DFT results

compound & symmetry & system & functional & remark & result \\
\hline
Ca3BN3 & P4/mmm, #123 & - & r²SCAN+SOC & The undoped crystal's own electrons and holes change the coefficient by 10 μV/K or more up to 10¹⁸ per cm³ at 900 K, and the second set's often at heavier doping and lower temperature too. Those values hang on the gap, and on giving electrons and holes the same relaxation time. r2SCAN usually makes a gap too narrow. HSE06 gives these bands a gap of 1.32 eV & intrinsic Seebeck coefficient at 600 K -220 μV K⁻¹; intrinsic Seebeck coefficient at 900 K -126 μV K⁻¹ \\
Pt4Al5Ge & Cmmm, #65 & on the lattice of Ru4Al5Ge & r2SCAN meta-GGA & - & average nearest-neighbor distance 2.516 Å; average Pt-site bond length (14 nearest neighbors) 2.789 Å \\
V2Mo2Al & C2/m, #12 & - & r2SCAN meta-GGA & - & bulk resistivity times mean free path along the axis where the product is largest 25.3 ×10⁻¹⁶ Ω m² \\
Ti4Ir2N & Fd-3m, #227 & - & r2SCAN meta-GGA & - & density of states at the Fermi level 0.92 per eV per atom \\
KTl2PuF6 & P-1, #2 & - & r²SCAN+U & - & average volume per atom 20.6 Å³/atom \\
C14H13NO2 & P-1, #2 & - & r²SCAN+rVV10 & - & K0 11 GPa \\
TiIrGa & P-62m & - & PBEsol+SOC & - & Tc with μ* = 0.10 0.00 K; Tc with μ* = 0.16 0.00 K \\
Hf2Ru3Sb2 & R3m & (01-12) surface, ending in 2 Sb over 2 Ru, from the bulk band edges & HSE06 hybrid DFT & - & surface electron affinity (EA) 3.52 eV \\